Calculated properties

SrNi2Zn3 in P6/mmm by DFT (PBEsol) -> bulk resistivity at room temperature 14 micro-ohm cm
Ti4VC5 in I4/m by DFT (r2SCAN) -> bulk resistivity at room temperature 26 micro-ohm cm